Calculations on HfZnAl (Imma, No. 74) (gap: HSE06, wavelength: 365, period: 100, width: 30, height: 150) with PBEsol, with independent particles yield an index of refraction of the film at 365 nm of 2.84 and a 365 nm k value of the film of 2.80. Calculations on Mg5Ga3 (Fmmm, No. 69) with DFT (r2SCAN) yield an average QTAIM charge of Mg of 1.38 e and an average QTAIM charge of Ga of -2.30 e. With DFT (r2SCAN), we obtain for Y2PdZn (P21/m, No. 11) an average QTAIM charge of Y of 1.56 e, an average QTAIM charge of Pd of -1.94 e and an average QTAIM charge of Zn of -1.18 e. Calculations on Mg2Cd2SeS3 (P1, No. 1) with hybrid DFT (HSE06) yield a computed band gap of 2.74 eV. Calculations on SrCuSF (P4/nmm, No. 129) with DFT (r2SCAN) yield a Cu 3d orbital occupancy per atom of 9.8, an occupied Cu 3d band center relative to the valence band maximum of -1.98 eV, a S 3p orbital occupancy per atom of 5.2, an occupied S 3p band center relative to the valence band maximum of -3.76 eV, a F 2p orbital occupancy per atom of 5.8 and an occupied F 2p band center relative to the valence band maximum of -5.87 eV. Calculations on Sc6S2Se2Te5 (C2/m) (at 0.5 GPa) with HSE06+D3 yield a (V − V0)/V0 of -2.151 %. Calculations on the (10-11) face of TiP-type HfP (P termination above Hf and P) with DFT (r2SCAN) yield an electron work function of 4.04 eV. With DFT (r2SCAN), we obtain for ScFe3Rh4 (P4/mmm, No. 123) a C11 of 310 GPa, a C12 of 119 GPa, a C13 of 150 GPa, a C33 of 267 GPa, a C44 of 85.7 GPa and a C66 of 67.3 GPa. Calculations on amorphous Si0.67La0.28Al0.05O1.36N0.32 with r²SCAN+rVV10 (remark: a learned potential made the glass) yield a specific heat capacity in the harmonic approximation at 100 K of 0.200 J/(g K), a specific heat capacity in the harmonic approximation at 150 K of 0.300 J/(g K), a specific heat capacity in the harmonic approximation at 200 K of 0.383 J/(g K), a specific heat capacity in the harmonic approximation at 250 K of 0.451 J/(g K), a specific heat capacity in the harmonic approximation at 300 K of 0.507 J/(g K) and a specific heat capacity in the harmonic approximation at 400 K of 0.589 J/(g K). Calculations on LaAuGa3 (I-4m2, No. 119) with DFT (r2SCAN) yield a CIELAB lightness L* of 82, an a* value of 1, a color parameter b* of 0.00 and a CIELAB chroma of 1. Calculations on BaLa2Zn (P4/mmm, No. 123) with DFT (r2SCAN) yield a (ρλ)_max (worst transport axis) of 47.8 ×10⁻¹⁶ Ω m². Calculations on VCrRh6 (P-6m2) with DFT (r2SCAN) yield a largest local spin moment inside an integration sphere of 2.49 μ_B.